First-principles data

K2V4O10(SeO3) (P1) by r2SCAN → unit cell volume (20 atoms) 332.6 Å³
Rh (R-3m) by PBEsol → unit cell volume (hexagonal axes, 9 atoms) 121.7 Å³
Ni2Zn2SbAs (P4mm) by optB88-vdW → unit cell volume 92.22 Å³, number of formula units Z 1
Ba2ZnAl (P4/mmm) by r2SCAN → unit cell volume (4 atoms) 141.1 Å³, volume per atom 35.28 Å³